DFT results

Formula & Space group & Case & Functional & Remark & Result \\
\hline
Bi$_{2}$Ca & I4$_{1}$/amd & - & r2SCAN & - & ρ 8.13 g/cc; energy above the lowest-energy combination of other phases 31 meV atom⁻¹; E$_{coh}$ 2.81 eV per atom; density of states at the Fermi level 0.41 per eV per atom \\
CuSr$_{2}$LiH$_{6}$ & Fm-3m & - & r2SCAN+rVV10 & - & ρ 3.93 g/cc; energy above the lowest-energy combination of other phases 28 meV atom⁻¹; E$_{coh}$ 2.87 eV per atom \\
L12 Ni$_{3}$Si & - & uniaxial strain ∥ [111]: +1.6% & LDA & without LO-TO splitting & highest-frequency Γ mode without LO–TO splitting 347 1/cm \\
Ga$_{4}$P$_{3}$As & P-4m2 & - & LDA & doubtful & mean high-frequency relative permittivity 11.68; directionally averaged long-wavelength refractive index 3.418 \\
ZnAgPS$_{4}$ & I-4 & - & PBEsol & - & elastic stiffness c13 37.22 GPa; elastic stiffness c33 60.68 GPa; elastic stiffness c44 24.11 GPa; VRH Poisson's ratio 0.310; polycrystalline longitudinal sound velocity 4.175 km/s; transverse elastic wave velocity in the polycrystal 2.189 km/s \\
Zn$_{2}$MgO$_{3}$ & I-4m2 & biaxially strained by -1% in the (100) plane & PBEsol & without LO-TO splitting & highest-frequency Γ mode without LO–TO splitting 583 1/cm \\
Sn$_{2}$Pt & Fm-3m & constrained to the PtAl$_{2}$ lattice & PBE & - & calculated bandgap 0.00 eV \\
NiPt3O6 & Cmmm & - & HSE06 & - & calculated bandgap 1.08 eV \\